Q: What does DFT (r2SCAN) give for CaNi4Ga4 in P42/nmc, No. 137?
A: The formation energy relative to the convex hull is 84 meV atom⁻¹, the cohesive energy E_c is 3.94 eV atom⁻¹, the DOS(E_F) is 0.61 per eV per atom, the unenhanced Sommerfeld coefficient γ is 12.87 mJ/(mol K²) and the volumetric mass density is 6.98 g/cm3.

Q: What does DFT (r2SCAN) give for BaNi2Al in Pmmn, No. 59?
A: The formation energy relative to the convex hull is 106 meV atom⁻¹, the cohesive energy E_c is 4.01 eV atom⁻¹, the DOS(E_F) is 0.43 per eV per atom, the unenhanced Sommerfeld coefficient γ is 4.08 mJ/(mol K²) and the volumetric mass density is 5.50 g/cm3.

Q: What does DFT (r2SCAN) give for Ti4Nb3 in P21/m, No. 11?
A: The formation energy relative to the convex hull is 53 meV atom⁻¹, the cohesive energy E_c is 5.38 eV atom⁻¹, the DOS(E_F) is 1.26 per eV per atom, the unenhanced Sommerfeld coefficient γ is 20.79 mJ/(mol K²) and the volumetric mass density is 6.32 g/cm3.

Task: estimate the DFT (r2SCAN) result for LaZn3Ga in I4mm, No. 107.
Answer: formation energy relative to the convex hull 0.0 meV atom⁻¹, cohesive energy E_c 2.73 eV atom⁻¹, DOS(E_F) 0.37 per eV per atom, unenhanced Sommerfeld coefficient γ 4.30 mJ/(mol K²) and volumetric mass density 6.93 g/cm3

Q: What does r²SCAN+rVV10 give for La4As2SeS in Imma, No. 74?
A: The formation energy relative to the convex hull is 5 meV atom⁻¹, the cohesive energy E_c is 5.74 eV atom⁻¹, the DOS(E_F) is 0.39 per eV per atom, the unenhanced Sommerfeld coefficient γ is 7.44 mJ/(mol K²) and the volumetric mass density is 6.04 g/cm3.

Q: What does DFT (r2SCAN) give for Zn4As2P in Fd-3m, No. 227?
A: The formation energy relative to the convex hull is 97 meV atom⁻¹, the cohesive energy E_c is 2.29 eV atom⁻¹, the DOS(E_F) is 0.35 per eV per atom, the unenhanced Sommerfeld coefficient γ is 5.81 mJ/(mol K²) and the volumetric mass density is 5.28 g/cm3.

Q: What does r²SCAN+rVV10 give for BaSrRhP in Amm2, No. 38?
A: The formation energy relative to the convex hull is 35 meV atom⁻¹, the cohesive energy E_c is 4.25 eV atom⁻¹, the DOS(E_F) is 0.13 per eV per atom, the unenhanced Sommerfeld coefficient γ is 1.24 mJ/(mol K²) and the volumetric mass density is 5.62 g/cm3.

Q: What does DFT (r2SCAN) give for Mg3RuO6 in R-3, No. 148?
A: The formation energy relative to the convex hull is 59 meV atom⁻¹, the cohesive energy E_c is 4.96 eV atom⁻¹, the DOS(E_F) is 0.31 per eV per atom, the unenhanced Sommerfeld coefficient γ is 7.3 mJ/(mol K²) and the volumetric mass density is 4.20 g/cm3.

Q: What does r²SCAN+rVV10 give for Li3Pa3Se8 in R-3m, No. 166?
A: The formation energy relative to the convex hull is 62 meV atom⁻¹, the cohesive energy E_c is 4.86 eV atom⁻¹, the DOS(E_F) is 0.27 per eV per atom, the unenhanced Sommerfeld coefficient γ is 8.8 mJ/(mol K²), the volumetric mass density is 5.85 g/cm3 and the formation energy with SOC is -1.507 eV atom⁻¹.

Task: estimate the r²SCAN+U+rVV10 result for NaAgCrBr6 in P312, No. 149.
Answer: formation energy relative to the convex hull 63 meV atom⁻¹, DOS(E_F) 0.56 per eV per atom, unenhanced Sommerfeld coefficient γ 11.79 mJ/(mol K²) and volumetric mass density 4.49 g/cm3

Task: estimate the DFT (r2SCAN) result for Y6Pt2N in P21/c, No. 14.
Answer: formation energy relative to the convex hull 24 meV atom⁻¹, cohesive energy E_c 5.62 eV atom⁻¹, DOS(E_F) 1.00 per eV per atom, unenhanced Sommerfeld coefficient γ 21.24 mJ/(mol K²), volumetric mass density 7.18 g/cm3 and formation energy with SOC -1.078 eV atom⁻¹

Task: estimate the DFT (r2SCAN) result for NiPd3Ge4 in Pm, No. 6.
Answer: formation energy relative to the convex hull 17 meV atom⁻¹, cohesive energy E_c 4.42 eV atom⁻¹, DOS(E_F) 0.28 per eV per atom, unenhanced Sommerfeld coefficient γ 5.20 mJ/(mol K²) and volumetric mass density 8.98 g/cm3

Task: estimate the DFT (r2SCAN) result for CaAu5Al2 in Immm.
Answer: formation energy relative to the convex hull 86 meV atom⁻¹, cohesive energy E_c 3.79 eV atom⁻¹, DOS(E_F) 0.31 per eV per atom, unenhanced Sommerfeld coefficient γ 5.84 mJ/(mol K²), volumetric mass density 11.4 g/cm3 and formation energy with SOC -0.498 eV atom⁻¹

Task: estimate the DFT (r2SCAN) result for Ca3Au4Ga4 in Immm, No. 71.
Answer: formation energy relative to the convex hull 1 meV atom⁻¹, cohesive energy E_c 3.54 eV atom⁻¹, DOS(E_F) 0.37 per eV per atom, unenhanced Sommerfeld coefficient γ 9.5 mJ/(mol K²), volumetric mass density 8.69 g/cm3 and formation energy with SOC -0.714 eV atom⁻¹

Q: What does DFT (r2SCAN) give for Ni9AlSb2 in P4/mmm, No. 123?
A: The formation energy relative to the convex hull is 17 meV atom⁻¹, the cohesive energy E_c is 4.42 eV atom⁻¹, the DOS(E_F) is 0.37 per eV per atom, the unenhanced Sommerfeld coefficient γ is 10.6 mJ/(mol K²), the volumetric mass density is 9.20 g/cm3 and the formation energy with SOC is -0.207 eV atom⁻¹.

Q: What does DFT (r2SCAN) give for NaCa2RuO6 in P21/c, No. 14?
A: The formation energy relative to the convex hull is 57 meV atom⁻¹, the cohesive energy E_c is 4.86 eV atom⁻¹, the DOS(E_F) is 0.33 per eV per atom, the unenhanced Sommerfeld coefficient γ is 7.7 mJ/(mol K²) and the volumetric mass density is 4.07 g/cm3.

Task: estimate the DFT (r2SCAN) result for Ag9Zn2Ga in P4/mmm, No. 123.
Answer: formation energy relative to the convex hull 26 meV atom⁻¹, cohesive energy E_c 2.63 eV atom⁻¹, DOS(E_F) 0.28 per eV per atom, unenhanced Sommerfeld coefficient γ 7.9 mJ/(mol K²) and volumetric mass density 9.75 g/cm3

Task: estimate the DFT (r2SCAN) result for ZrNiCuAl in F-43m, No. 216.
Answer: formation energy relative to the convex hull 12 meV atom⁻¹, cohesive energy E_c 4.97 eV atom⁻¹, DOS(E_F) 0.39 per eV per atom, unenhanced Sommerfeld coefficient γ 3.68 mJ/(mol K²) and volumetric mass density 6.90 g/cm3

Task: estimate the DFT (r2SCAN) result for CaMg4Sn3 in P4/mmm.
Answer: formation energy relative to the convex hull 47 meV atom⁻¹, cohesive energy E_c 2.69 eV atom⁻¹, DOS(E_F) 0.17 per eV per atom, unenhanced Sommerfeld coefficient γ 3.12 mJ/(mol K²), volumetric mass density 3.86 g/cm3 and formation energy with SOC -0.349 eV atom⁻¹

Task: estimate the DFT (r2SCAN) result for barium cuprate (BaCuO2) in R-3m, No. 166.
Answer: formation energy relative to the convex hull 182 meV atom⁻¹, cohesive energy E_c 4.59 eV atom⁻¹, DOS(E_F) 0.44 per eV per atom, unenhanced Sommerfeld coefficient γ 4.16 mJ/(mol K²) and volumetric mass density 4.40 g/cm3

Task: estimate the DFT (r2SCAN) result for CuMnPtO6 in P-31c, No. 163.
Answer: formation energy relative to the convex hull 117 meV atom⁻¹, cohesive energy E_c 4.25 eV atom⁻¹, DOS(E_F) 0.19 per eV per atom, unenhanced Sommerfeld coefficient γ 3.96 mJ/(mol K²), volumetric mass density 7.59 g/cm3 and formation energy with SOC -0.949 eV atom⁻¹

Q: What does DFT (r2SCAN) give for Pd5Cu4Au in P4/mmm?
A: The formation energy relative to the convex hull is 5 meV atom⁻¹, the cohesive energy E_c is 4.07 eV atom⁻¹, the DOS(E_F) is 0.59 per eV per atom, the unenhanced Sommerfeld coefficient γ is 13.8 mJ/(mol K²), the volumetric mass density is 11.8 g/cm3 and the formation energy with SOC is -0.117 eV atom⁻¹.

Task: estimate the DFT (r2SCAN) result for Ti2Al in P63/mmc.
Answer: formation energy relative to the convex hull 5 meV atom⁻¹, cohesive energy E_c 4.66 eV atom⁻¹, DOS(E_F) 1.00 per eV per atom, unenhanced Sommerfeld coefficient γ 7.11 mJ/(mol K²) and volumetric mass density 4.13 g/cm3

Task: estimate the DFT (r2SCAN) result for Ca2Ni3AgAs4 in P-4m2, No. 115.
Answer: formation energy relative to the convex hull 55 meV atom⁻¹, cohesive energy E_c 3.89 eV atom⁻¹, DOS(E_F) 0.33 per eV per atom, unenhanced Sommerfeld coefficient γ 7.8 mJ/(mol K²) and volumetric mass density 6.37 g/cm3

Task: estimate the DFT (r2SCAN) result for La8YIn2 in Immm, No. 71.
Answer: formation energy relative to the convex hull 86 meV atom⁻¹, cohesive energy E_c 3.87 eV atom⁻¹, DOS(E_F) 1.12 per eV per atom, unenhanced Sommerfeld coefficient γ 29.0 mJ/(mol K²) and volumetric mass density 6.13 g/cm3

Q: What does DFT (r2SCAN) give for NbMnCoRu in F-43m?
A: The formation energy relative to the convex hull is 28 meV atom⁻¹, the cohesive energy E_c is 5.41 eV atom⁻¹, the DOS(E_F) is 0.26 per eV per atom, the unenhanced Sommerfeld coefficient γ is 2.48 mJ/(mol K²) and the volumetric mass density is 9.04 g/cm3.

Q: What does DFT (r2SCAN) give for MgZr8 in I4/mmm, No. 139?
A: The formation energy relative to the convex hull is 58 meV atom⁻¹, the cohesive energy E_c is 5.20 eV atom⁻¹, the DOS(E_F) is 0.99 per eV per atom, the unenhanced Sommerfeld coefficient γ is 21.06 mJ/(mol K²) and the volumetric mass density is 6.01 g/cm3.

Q: What does DFT (r2SCAN) give for Sc10Ge3Si3 in P-62m, No. 189?
A: The formation energy relative to the convex hull is 0.0 meV atom⁻¹, the cohesive energy E_c is 4.98 eV atom⁻¹, the DOS(E_F) is 0.56 per eV per atom, the unenhanced Sommerfeld coefficient γ is 21.1 mJ/(mol K²) and the volumetric mass density is 3.93 g/cm3.

Task: estimate the DFT (r2SCAN) result for Y5Mg16Cu5 in Cmcm, No. 63.
Answer: formation energy relative to the convex hull 0.0 meV atom⁻¹, cohesive energy E_c 2.74 eV atom⁻¹, DOS(E_F) 0.49 per eV per atom, unenhanced Sommerfeld coefficient γ 30.2 mJ/(mol K²) and volumetric mass density 3.36 g/cm3

Task: estimate the DFT (r2SCAN) result for Ti2NiC in Cmcm, No. 63.
Answer: formation energy relative to the convex hull 78 meV atom⁻¹, cohesive energy E_c 6.06 eV atom⁻¹, DOS(E_F) 0.42 per eV per atom, unenhanced Sommerfeld coefficient γ 4.00 mJ/(mol K²) and volumetric mass density 5.71 g/cm3

Task: estimate the DFT (r2SCAN) result for Rh4PtB2 in Ima2, No. 46.
Answer: formation energy relative to the convex hull 91 meV atom⁻¹, cohesive energy E_c 5.89 eV atom⁻¹, DOS(E_F) 0.99 per eV per atom, unenhanced Sommerfeld coefficient γ 16.38 mJ/(mol K²), volumetric mass density 12.2 g/cm3 and formation energy with SOC -0.199 eV atom⁻¹

Task: estimate the DFT (r2SCAN) result for ScMn2Pt3 in C2/m, No. 12.
Answer: formation energy relative to the convex hull 41 meV atom⁻¹, cohesive energy E_c 5.50 eV atom⁻¹, DOS(E_F) 0.27 per eV per atom, unenhanced Sommerfeld coefficient γ 3.78 mJ/(mol K²), volumetric mass density 12.91 g/cm3 and formation energy with SOC -0.883 eV atom⁻¹